Calculated properties

Compound	Symmetry	Functional	Remark	Magnetic moment per atom [μB per atom]
hexagonal C2VW	P6_3/mmc	r2SCAN meta-GGA	-	0.26
monoclinic Fe2Na3S4	Cm	r2SCAN meta-GGA	-	0.00
monoclinic Be4F6O	P2_1	r2SCAN meta-GGA	-	0.00
monoclinic DyO2TeY	P2_1/c	r2SCAN meta-GGA	4f moments left out	0.00
orthorhombic Hg3Te5Zn2	Imm2	r²SCAN+rVV10	-	0.00
triclinic EuNaO6Ti2	P1	r2SCAN meta-GGA	-	0.60
cubic KPPt	P2_13	r2SCAN meta-GGA	-	0.00
orthorhombic Cs2Fe2MnSe4	Ibam	r2SCAN meta-GGA	the magnetic order is undecided	0.33
trigonal BLu2S3Zr2	P-3m1	GGA-PBE	-	0.00
monoclinic Ca6F36TiZr5	C2/m	PBE0	-	0.00
cubic Cr2O4Pb	Fd-3m	GGA-PBE	-	0.86
tetragonal Ba2Cd6Na	I4_1/amd	r2SCAN meta-GGA	-	0.00
IrTeI	P-3	r²SCAN+D4	-	0.00
Lu3CrO6	Ia-3	r²SCAN+U	the magnetic order is undecided	0.30
rhombohedral Be2O4Si	R-3	r2SCAN meta-GGA	-	0.00
cubic Pd2Sb	Fm-3m	r2SCAN meta-GGA	-	0.00
hexagonal B2Ir2Th	P6_222	r2SCAN meta-GGA	-	0.00
trigonal BaBi4Mg5	P-3m1	r2SCAN meta-GGA	-	0.00
Na3Li4Cu10	P4/mmm	r2SCAN meta-GGA	-	0.00
hexagonal NbSSe	P-6m2	optB86b-vdW	-	0.00
rhombohedral CoFe3Ir3Mn	R-3m	r2SCAN meta-GGA	-	2.26
rhombohedral CoO12Re2Sr4	R-3m	r²SCAN+U	-	0.00
orthorhombic Ba7Cl16Pb	Pmmm	r²SCAN+rVV10	-	0.00
Ba2MgMoN4	P3121	GGA-PBEsol	-	0.00